PdBe3B2 in Imm2, #44
functional: r²SCAN
unit-cell volume (12 atoms): 101.3 Å³

rock-salt RbCl in Fm-3m
functional: MS2
unit cell volume (Z = 4): 288.1 Å³

PdAuSiSb in P3m1, #156
functional: r²SCAN
volume of the unit cell (Z = 1): 78.26 Å³

Hg3SnS4 in Cmmm, #65
functional: SevenNet-0 (machine-learned potential)
remark: doubtful: it relaxed to a cell whose proportions differ from the given one's by over 8%
unit cell volume: 380.3 Å³
number of formula units Z: 2

KCd4Sb3 in P4/mmm, #123
functional: PBEsol+D3(BJ)
unit-cell volume: 221.4 Å³
number of atoms in the cell: 8
volume per atom: 27.68 Å³

La2C2I in Pnma
functional: r²SCAN
cell volume V: 484.6 Å³
number of atoms in the cell: 20
volume per atom: 24.23 Å³

In5P3As2 in Cm, #8
functional: PET-OMAD-S (machine-learned potential)
unit cell volume: 529.8 Å³
number of formula units Z: 2

LaCuTi2O6 in P4/mmm, #123
functional: MACE-MPA-0 (machine-learned potential)
unit cell volume (10 atoms): 119.1 Å³

LaTiC in Pmmn
functional: PBEsol
volume of the conventional unit cell: 119.9 Å³
number of formula units Z: 2

In2AsSb in P3m1
functional: rSCAN
cell volume V: 126.5 Å³
number of atoms in the cell: 4

HfZrTi2Ge4Si4 in C2, #5
functional: PET-OMAD-S (machine-learned potential)
volume of the unit cell: 378.2 Å³
number of atoms in the cell: 24
volume per atom: 15.76 Å³

zirconium titanate (ZrTiO4) in P-4m2, #115
functional: MACE-MPA-0 (machine-learned potential)
cell volume V: 66.37 Å³
number of atoms in the cell: 6
volume per atom: 11.06 Å³

Pd2Ni in I4/mmm
functional: SevenNet-0 (machine-learned potential)
unit-cell volume: 84.03 Å³
number of atoms in the cell: 6

In3Al3SbP2As3 in P31m, #157
functional: PBEsol
unit cell volume: 304.6 Å³
number of atoms in the cell: 12

WFe in Cmmm
functional: PBEsol
volume of the conventional unit cell: 53.41 Å³
number of formula units Z: 2
volume per atom: 13.35 Å³

SnGe5 in Imm2, #44
functional: SevenNet-0 (machine-learned potential)
volume of the conventional unit cell (Z = 2): 310.2 Å³